Computed values

When PdAgZn3 [#11] is calculated with DFT (r2SCAN), the distance to the convex hull is 45 meV per atom, the cohesive energy per atom is 2.53 eV per atom, the DOS at EF is 0.25 per eV per atom, the band value of the electronic specific heat coefficient is 2.95 mJ/(mol K²) and the calculated density is 9.39 g/cc.
When HfTa4Nb [#164] is calculated with DFT (r2SCAN), the distance to the convex hull is 83 meV per atom, the cohesive energy per atom is 7.36 eV per atom, the DOS at EF is 1.38 per eV per atom, the band value of the electronic specific heat coefficient is 19.50 mJ/(mol K²), the calculated density is 14.81 g/cc and the SOC-corrected formation energy is 0.075 eV per atom.